Computed values

We ran Boltzmann equation in PET-MAD, on a structure that the potential relaxed and DFT didn't on HfO$_{2}$ (I4$_{1}$/amd) (temperature: 300) and found that its mean LTC at 300 K (phonon Boltzmann equation, machine-learned force field) is 13.24 W/m-K, its lattice contribution to the thermal conductivity at 300 K, maximum over all directions (Boltzmann transport, machine-learnt potential) is 16.06 W/m-K, its lowest principal lattice thermal conductivity (LTC) at 300 K from a phonon BTE calculation with a machine learning potential (MLP) is 7.58 W/m-K, its max/min LTC anisotropy at 300 K (MLIP-BTE) is 2.12, its average lattice thermal conductivity without isotope scattering at 300 K from the Boltzmann transport equation with a machine-learned interatomic potential is 13.28 W/m-K and its mean relative phonon linewidth at 300 K (BTE, machine-learning potential) is 1.65 %. Experiment gives HfO2 (phase not stated) a thermal conductivity of 1.7 W/(m K).